DFT results

* Ba2LaBiO6 (barium lanthanum bismuth oxide) in C2/m, #12, Ba vacancy defect, under the most favorable growth conditions for the defect: r2SCAN with HSE06 band edges formation energy with Fermi level at valence band top (charge +4) 1.13 eV, formation energy with Fermi level at valence band top (charge +2) 1.97 eV, formation energy with Fermi level at valence band top (charge +1) 2.79 eV, formation energy with Fermi level at valence band top (charge -2) 5.88 eV
* Th2O(PO4)2 in Cmce, C on O's site, site 16g at 0.17 0.18 0.42, in the growth that favours it most: r2SCAN with HSE06 band edges (remark: further charges may be stable) formation energy with Fermi level at valence band top (charge +4) -4.95 eV, formation energy with Fermi level at valence band top (charge +3) -2.81 eV, formation energy with Fermi level at valence band top (charge +2) -1.37 eV, formation energy with Fermi level at valence band top (charge +1) 1.31 eV, formation energy with Fermi level at valence band top (charge 0) 4.66 eV, formation energy with Fermi level at valence band top (charge -1) 8.23 eV
* AgAsGa2Se2 in I-4m2, #119, Se antisite on the As site, under the most favorable growth conditions for the defect: r2SCAN+rVV10 with HSE06 band edges formation energy with Fermi level at valence band top (charge +1) -0.10 eV, formation energy with Fermi level at valence band top (charge 0) 0.80 eV
* monoclinic Cu2SiS3 in Cc, F on S's site, site 4a at 0.38 0.24 0.62, in the growth that favours it most: r2SCAN with HSE06 band edges formation energy with Fermi level at valence band top (charge +1) 0.52 eV, formation energy with Fermi level at valence band top (charge -1) 3.13 eV
* HfTiO4 in I-4m2, Hf vacancy, in the growth that favours it most: r2SCAN with HSE06 band edges (remark: further charges may be stable; By its imaginary polar vibration the perfect crystal would distort at 0 K, and these numbers are for the undistorted form) formation energy with Fermi level at valence band top (charge +2) 4.83 eV, formation energy with Fermi level at valence band top (charge +1) 5.64 eV, formation energy with Fermi level at valence band top (charge 0) 6.88 eV, formation energy with Fermi level at valence band top (charge -1) 8.33 eV, formation energy with Fermi level at valence band top (charge -2) 9.83 eV, formation energy with Fermi level at valence band top (charge -4) 11.49 eV
* Nb2O15P4 in P21, #4, F incorporated on the O sublattice, 2a (0.16, 0.21, 0.32), allowed μi giving the lowest defect ΔHf: r2SCAN with HSE06 band edges (remark: further charges may be stable) formation energy with Fermi level at valence band top (charge +1) -3.65 eV
* Cu4SnP10 (copper tin phosphide) in R3m, #160, Si incorporated on the P sublattice, 9b lattice site, (x, y, z) = (0.17, 0.83, 0.33), growth limit where this defect forms most easily: r2SCAN with HSE06 band edges formation energy with Fermi level at valence band top (charge 0) 1.65 eV, formation energy with Fermi level at valence band top (charge -1) 1.67 eV
* AgCu2PSe4 in I-42m, #121, Se vacancy defect, under the most favorable growth conditions for the defect: r2SCAN with HSE06 band edges (remark: further charges may be stable) formation energy with Fermi level at valence band top (charge 0) 1.24 eV
* SrAl4O7 in C2/c, Cl on O's site, site 4e at 0 0.47 0.25, in the growth that favours it most: r2SCAN with HSE06 band edges (remark: further charges may be stable) formation energy with Fermi level at valence band top (charge +1) -1.36 eV, formation energy with Fermi level at valence band top (charge -1) 9.44 eV
* AgIn2SbTe2 in Cmc21, Sb on Te's site, in the growth that favours it most: r2SCAN+rVV10 with HSE06 band edges formation energy with Fermi level at valence band top (charge 0) 0.30 eV, formation energy with Fermi level at valence band top (charge -1) 0.36 eV
* orthorhombic BeN2Si, Al incorporated on the Si sublattice, under the most favorable growth conditions for the defect: r2SCAN with HSE06 band edges (remark: further charges may be stable) formation energy with Fermi level at valence band top (charge 0) 2.70 eV, formation energy with Fermi level at valence band top (charge -1) 3.52 eV
* Ba2GeS10Sb4 in P42/mbc, #135, Ba antisite on the Sb site, Wyckoff position 8h (0.04, 0.84, 0), at the chemical potential limit most favourable to the defect: r2SCAN+rVV10 with HSE06 band edges formation energy with Fermi level at valence band top (charge +1) 0.99 eV, formation energy with Fermi level at valence band top (charge -1) 1.63 eV
* K3VO3S in P21/m, O vacancy, site 4f at 0.05 0.52 0.24, in the growth that favours it most: r2SCAN with HSE06 band edges formation energy with Fermi level at valence band top (charge +2) -0.72 eV, formation energy with Fermi level at valence band top (charge +1) -1.17 eV, formation energy with Fermi level at valence band top (charge 0) 1.14 eV
* anti-La2O3-type Mg3Sb2, Sc incorporated on the Mg sublattice, 1a (0, 0, 0), allowed μi giving the lowest defect ΔHf: r2SCAN+rVV10 with HSE06 band edges formation energy with Fermi level at valence band top (charge +1) -0.23 eV, formation energy with Fermi level at valence band top (charge 0) 0.34 eV, formation energy with Fermi level at valence band top (charge -1) 1.08 eV
* Bi4O7 (bismuth oxide) in P-1, #2, interstitial H, host decomposition products as atomic reservoirs: r2SCAN with HSE06 band edges (remark: further charges may be stable) formation energy with Fermi level at valence band top (charge +1) -0.60 eV, formation energy with Fermi level at valence band top (charge -1) 1.98 eV
* Al4P6S18 in C2, #5, P vacancy defect, 4c site at fractional coordinates (0.19, 0.19, 0.17), growth optimized for forming this defect: r2SCAN+rVV10 with HSE06 band edges (remark: further charges may be stable) formation energy with Fermi level at valence band top (charge +3) 0.81 eV, formation energy with Fermi level at valence band top (charge +1) 0.29 eV, formation energy with Fermi level at valence band top (charge 0) 1.99 eV, formation energy with Fermi level at valence band top (charge -1) 3.75 eV